Computed values

* YbCuTeF in P4/nmm, tetragonal: r2SCAN magnetic moment per formula unit 0.00 μB
* Li₂PbHg₃Cl₁₂ in C2/m, monoclinic: HSE06+D3 magnetic moment per formula unit 0.00 μB
* cubic perovskite calcium ferrate(IV): PBEsol+SOC magnetic moment per formula unit 3.33 μB
* Cs₂Ge₂SiO₇ in C2/c, monoclinic: r2SCAN+rVV10 magnetic moment per formula unit 0.00 μB
* Cs₃RhF₇ in P4/mbm, tetragonal: r2SCAN magnetic moment per formula unit 1.00 μB
* CoCuAl in P3m1: r2SCAN (remark: another spin order may be lower) magnetic moment per formula unit 1.41 μB
* Nb₆SnSb in Pm-3, cubic: r2SCAN magnetic moment per formula unit 0.00 μB
* Li₂NiFeO₄ in P2/m, monoclinic: r2SCAN+U (remark: the magnetic order is undecided) magnetic moment per formula unit 6.0 μB